Simulation summary

formula; space group; case; method; remark; result
triclinic FrS3; P-1, #2; -; r²SCAN+rVV10; -; "⟨V_Bader⟩(Fr) 41.3 Å^3; ⟨V_Bader⟩(S) 28.1 Å^3"
monoclinic Rb2Ag2SiS4; C2/c, #15; -; r²SCAN+rVV10 shifted to the HSE06 gap; -; "direct absorption onset at α = 1 μm⁻¹ 3.86 eV; calculated absorption onset energy minus bandgap 0.33 eV; direct absorption onset at α = 10 μm⁻¹ 4.41 eV; coefficient of direct absorption for 589 nm light 0.00 per μm; ideal solar conversion efficiency of a 0.5 micron thick PV cell without phonon-assisted absorption 0.3 %"
Mo0.25W0.75S2/zirconium disulfide bilayer; -; -; HSE06 with r²SCAN's spin-orbit shift; -; "calculated Eg(ZrS2) 1.98 eV; calculated Eg(Mo0.25W0.75S2) 2.05 eV"
trigonal Sn7Ge3PbSi; P3m1, #156; at 1.5 gigapascals; HSE; -; calculated electronic band gap 0.0 eV
trigonal HfPt4Se10; P-3m1, #164; neutral Pt monovacancy (site 1 of 2), 45 atoms/cell; HSE06+D3(BJ); -; electronic density of states near the Fermi level (within about 0.4 eV) 0.103 states/eV per atom
monoclinic CsTl3Se2; C2/m, #12; -; r²SCAN+rVV10; -; volume 35 Å3/atom
SnGe4Se5; C2/m; +0.5% uniaxial strain along [100]; GAM; -; volume 27 Å3/atom
tetragonal PdAl5; I4/mcm, #140; -; r²SCAN; -; incompressibility 102 GPa
Ba0.369Sr0.631O; Fm-3m, #225; chemically disordered alloy; HSE; -; calculated electronic band gap 4.0 eV
YNi3ZnAl; P2/m; -; r²SCAN; -; "ρ 6.81 g/cc; ΔE vs. competing phases 17 meV per atom; E_coh 4.34 eV per atom; DOS at the Fermi level 0.58 per eV per atom"
tetragonal Cd2SnSiAs4; I-4, #82; -; r²SCANh; -; total magnetic moment per atom 0.0 Bohr magnetons per atom
monoclinic Ca2BiPtO6; P2_1/c, #14; -; r²SCAN; -; "ρ × λ (worst axis) 492 ×10⁻¹⁶ Ω m²; charge-current spin polarization Pj -7 %"
Sr2BiH2; I4/mmm; -; SevenNet-0 (machine-learned potential); doubtful: it relaxed to a cell whose proportions differ from the given one's by over 8%; volume 24 Å3/atom
monoclinic HZO(001) [ferroelectric hafnia (100)] grown on tetragonal copper zinc germanium sulfide (001); -; -; r²SCAN+rVV10; -; "work of separation (WoS) 0.987 J m⁻²; shortest interfacial contact distance 2.02 angstrom; interface dipole (ID) -0.170 eV"
gold(110) contact to ML bismuth telluride; -; -; r²SCAN+rVV10; -; "unrelaxed work of adhesion 0.911 J m⁻²; sheet-to-surface distance 2.37 angstrom; work function Φ of the contact 5.04 eV; shift of the vacuum level caused by the 2D overlayer -0.623 eV"
cubic NbS2; Pa-3, #205; -; HSE06+D3(BJ); -; "electronic density of states near the Fermi level (within about 0.4 eV) 0.589 states/eV per atom; arithmetic mean of the Voigt and Reuss shear moduli 38.69 GPa; Young's modulus (Voigt–Reuss–Hill average) 106.4 GPa; energy relative to the P63/mmc phase 441.2 meV per atom; νH 0.376; speed of sound (longitudinal, polycrystalline) 6.312 km s⁻¹"
rhombohedral Hf3ZrN4; R-3m, #166; spin-orbit: if heavy; the Boltzmann equation for a metal (on r²SCAN's electron-phonon coupling, with PBEsol's spin-orbit correction); -; "phonon contribution to the electrical resistivity at 300 K at the r2SCAN level, with any spin-orbit coupling (SOC) correction included 19.08 μΩ-cm; electrical resistivity due to phonon scattering at 300 K along the least resistive direction 18.26 μΩ-cm; maximum-to-minimum directional resistivity ratio 1.15; electron MFP at 300 K (r²SCAN, incl. SOC correction if any) 4.3 nm; τ_Drude (300 K, r2SCAN, SOC-corrected where applicable) 4.1 fs; r2SCAN square-wire resistivity ρ (w = 8 nm, T = 300 K, any SOC correction included) 27.3 μΩ-cm"
IrRh; R-3m; -; PET-OMAD-S (machine-learned potential); -; "elastic stiffness coefficient c44 206.2 GPa; νH 0.231; speed of sound (longitudinal, polycrystalline) 5.944 km s⁻¹; vt (polycrystal) 3.516 km s⁻¹; Debye temperature derived from elastic moduli 483.8 K"
monoclinic Na2CuSb2; C2/m, #12; -; r²SCAN+rVV10; -; "EFG Vzz (Cu) 1.62 ×10²¹ V/m²; (Vxx − Vyy)/Vzz at the Cu site 0.78; magnitude of e²qQ/h at the Cu site 8.64 MHz; highest pure quadrupole resonance frequency of copper 4.74 MHz"
tetragonal Ca2RhPd3Ge4; P-4m2, #115; -; r²SCAN; -; volume 18 Å3/atom
monoclinic MgPSeS2; C2/m, #12; -; r²SCAN+rVV10; -; "energy above the convex hull 5 meV per atom; E_coh 3.69 eV per atom; ρ 2.98 g/cc"
CdZn2SeTe2; P2; -; SCAN+rVV10; doubtful; hole effective mass (harmonic mean over directions) 0.313 m_0
orthorhombic Dy2ZnS4; Pnma, #62; Dy monovacancy, 4c position, (x, y, z) = (0.23, 0.25, 0.49), growth chemical potentials minimizing the defect's E_form; r²SCAN with HSE06 band edges; -; "defect formation energy ΔHD,q (q = +3, EF = EV) 1.56 eV; defect formation energy ΔHD,q (q = +1, EF = EV) 2.18 eV; defect formation energy ΔHD,q (q = 0, EF = EV) 3.66 eV; defect formation energy ΔHD,q (q = -1, EF = EV) 4.76 eV; defect formation energy ΔHD,q (q = -2, EF = EV) 5.62 eV; defect formation energy ΔHD,q (q = -3, EF = EV) 7.00 eV"
rhombohedral CsTl2YF6; R-3, #148; -; HSE; -; calculated electronic band gap 5.6 eV
hexagonal Ba6GaSb2; P-62m, #189; -; r²SCAN+rVV10; -; "shortest Ba–Sb bond length 3.46 angstrom; shortest Ba–Ga bond length 3.47 angstrom"
cubic perovskite FeBiO3; -; -; PBEsol+DMFT; not the ground state; "long-time d-shell moment in the paramagnet (maximum over sites) 4.540 μ_B; maximum instantaneous local moment of a d shell 4.584 μ_B"
tetragonal Ta3Nb2Fe2; I4/mmm, #139; -; r²SCAN + SOC; -; "magnetocrystalline anisotropy constant 5.21 MJ/m³; magnetocrystalline anisotropy energy 1.8 meV per magnetic atom"
ScAu2Zn4; P42/mnm; -; r²SCAN; -; "⟨V_Bader⟩(Sc) 12.2 Å^3; ⟨V_Bader⟩(Au) 25.2 Å^3; ⟨V_Bader⟩(Zn) 13.7 Å^3"
Heusler TaNi2Al; -; -; HSE; -; volume 13 Å3/atom
HoCo2In; Pmma; (101) surface, ending in Co over In; r²SCAN; -; work function Φ 4.2 eV
orthorhombic CsHgPO4; Pnma, #62; -; r²SCAN; -; volume 18 Å3/atom
BiScO3; R3c; -; r²SCAN; -; "largest linear electro-optic coefficient 14.9 pm/V; max. electro-optic FOM (n³r) 186 pm/V; maximum electro-optic figure of merit n³r/ε (ε along the field) 6.20 pm/V"